Computed values

When Al on Si's site in Hf3SiO8 in I-42m is calculated with r²SCAN with HSE06 band edges, the unpaired electron number in the q = +1 state is 0.00, the unpaired electron number in the q = 0 state is 1 and the unpaired electron number in the q = -1 state is 0.00.